rock-salt HfC in #225, (111)-plane biaxial strain: +3% by HISS+SOC → lowest Γ-point phonon frequency excluding acoustic modes (imaginary reported as negative) 341.7 1/cm